Calculated properties

Task: estimate the PBEsol result for yttrium silver indium selenide (Y3Ag4InSe8) (No. 12).
Answer: unit cell volume (Z = 2) 932.2 Å³

Task: estimate the PBE result for yttrium scandium indium nitride (Y2Sc2InN5) (No. 139).
Answer: unit cell volume 264.5 Å³ and number of formula units Z 2

Q: What does r2SCAN give for intermetallic CaAg2 (No. 74)?
A: The unit-cell volume is 277.3 Å³ and the number of formula units Z is 4.

Task: estimate the LDA result for GeIBr (No. 12).
Answer: conventional cell volume (12 atoms) 367.6 Å³

Q: What does r2SCAN give for MoSi2N4 (No. 160)?
A: The volume of the conventional unit cell (hexagonal axes, Z = 3) is 222.0 Å³ and the volume per atom is 10.57 Å³.

Task: estimate the PET-OMAD-S (machine-learned potential) result for intermetallic NiRh3Al4 (No. 229).
Answer: volume of the conventional unit cell 205.3 Å³ and number of atoms in the cell 16

Q: What does PET-MAD-S 1.6 (machine-learned potential) give for titanium nickel silicide (Ti3NiSi4) (No. 25)?
A: The conventional cell volume is 112.4 Å³, the number of atoms in the cell is 8 and the volume per atom is 14.05 Å³.

Task: estimate the MACE-MPA-0 (machine-learned potential) result for intermetallic La2PtPd2 (No. 71).
Answer: unit cell volume (10 atoms) 234.0 Å³

Q: What does HSE06 give for HfV2WO10 (P4)?
A: The unit cell volume (Z = 1) is 188.2 Å³.

Q: What does r2SCAN+rVV10 give for sodium oxide (Na2O2) (No. 64)?
A: The volume of the conventional unit cell (16 atoms) is 200.8 Å³.

Task: estimate the PBEsol result for HfTaCSi (R3m).
Answer: unit cell volume (hexagonal axes, Z = 3) 173.3 Å³ and volume per atom 14.44 Å³

Task: estimate the PET-MAD-S 1.6 (machine-learned potential) result for radium calcium tungsten oxide (Ra2CaWO6) (No. 225).
Answer: unit cell volume (Z = 4) 629.0 Å³ and volume per atom 15.73 Å³

Q: What does PET-OMAD-S (machine-learned potential) give for GaAlPSb (No. 119)?
A: The volume of the conventional unit cell (32 atoms) is 775.3 Å³ and the volume per atom is 24.23 Å³.

Q: What does r2SCAN give for iron selenide (Fe2Se3) (No. 12)?
A: The cell volume (Z = 4) is 522.8 Å³.

Task: estimate the r2SCAN result for gadolinium copper antimonide (Gd3Cu3Sb4) (No. 220).
Answer: cell volume (40 atoms) 889.2 Å³ and volume per atom 22.23 Å³

Task: estimate the r2SCAN+D3(BJ) result for ZrSn3SSe7 (No. 156).
Answer: conventional cell volume (12 atoms) 307.9 Å³ and volume per atom 25.66 Å³

Q: What does PET-OMAD-S (machine-learned potential) give for strontium palladium antimonide (SrPdSb) (No. 194)?
A: The volume of the conventional unit cell (Z = 2) is 159.5 Å³ and the volume per atom is 26.58 Å³.

Task: estimate the r2SCAN+D4 result for fluorite CdF2.
Answer: unit cell volume 155.4 Å³, number of atoms in the cell 12 and volume per atom 12.95 Å³

Task: estimate the MACE-MPA-0 (machine-learned potential) result for barium manganese nickel phosphide (BaMnNiP2) (No. 119).
Answer: cell volume V 185.9 Å³ and number of atoms in the cell 10

Q: What does r2SCAN give for NiAs-type MgS (P63/mmc)?
A: The cell volume is 70.75 Å³ and the number of formula units Z is 2.

Task: estimate the r2SCAN result for intermetallic Ru5Pt (No. 59).
Answer: unit-cell volume 166.0 Å³ and number of formula units Z 2

Task: estimate the r2SCAN result for intermetallic HfSn2 (No. 63).
Answer: unit cell volume (Z = 4) 271.8 Å³

Q: What does PBE give for cubic KCdF3?
A: The volume of the unit cell is 89.39 Å³, the number of formula units Z is 1 and the volume per atom is 17.88 Å³.

Task: estimate the PBEsol result for BaCaAg2Si2 (Pmm2).
Answer: unit cell volume 147.5 Å³ and number of atoms in the cell 6

Q: What does r2SCAN give for lithium iodide (LiI2) (No. 2)?
A: The unit cell volume (6 atoms) is 229.1 Å³ and the volume per atom is 38.19 Å³.

Q: What does PET-OMat-S (machine-learned potential) give for NaAu2CdGe2 (Imm2)?
A: The volume of the conventional unit cell (12 atoms) is 254.4 Å³.

Q: What does PET-OMat-S (machine-learned potential) give for intermetallic CoRh2CuAl8 (No. 65)?
A: The volume of the conventional unit cell is 392.2 Å³ and the number of atoms in the cell is 24.

Q: What does SevenNet-l3i5 (machine-learned potential) give for aluminum nitride (AlN) (No. 216)?
A: The unit cell volume (8 atoms) is 85.26 Å³.

Task: estimate the HSE06 result for zinc manganese oxide (ZnMnO2) (No. 141).
Answer: unit cell volume 165.3 Å³, number of formula units Z 4 and volume per atom 10.33 Å³

Task: estimate the WC result for Ti2Fe2Rh2AlGa (No. 115).
Answer: conventional cell volume (8 atoms) 103.9 Å³

Q: What does LDA give for MgGeSb2 (No. 160)?
A: The cell volume V (hexagonal axes) is 371.3 Å³, the number of atoms in the cell is 12 and the volume per atom is 30.94 Å³.

Task: estimate the PET-MAD-S 1.6 (machine-learned potential) result for RhRu5 (P-6m2).
Answer: volume of the conventional unit cell (Z = 1) 81.26 Å³ and volume per atom 13.54 Å³